## indium aluminum nitride In3AlN4 (P3m1, #156)
GGA-PBEsol results
cell volume V: 113.7 Å³
number of formula units Z: 1
volume per atom: 14.21 Å³

## PuPt2 (Fd-3m)
HSE06 hybrid DFT results
volume of the unit cell: 452.3 Å³
number of formula units Z: 8